When Cu2B2S3Se (space group C2) (-2% biaxial strain in the (001) plane) is calculated with hybrid DFT (HSE06), the calculated smallest direct gap is 2.508 eV. We ran DFT (r2SCAN) on Ag2ZnSiS4 (space group I-4) (-0.8% uniaxial strain along [110]) and found that its calculated smallest direct gap is 2.284 eV. In the lab, unstrained Ag2ZnSiS4 (Pc) shows an optical gap of 3.28 eV. We ran DFT (PBEsol) on AgZn$_{2}$InSe$_{4}$ (space group No. 121) and found that its calculated smallest direct gap is 0.402 eV. When RbYO2 (space group P63/mmc) (at 10 GPa) is calculated with hybrid DFT (HSE06), the calculated smallest direct gap is 5.550 eV.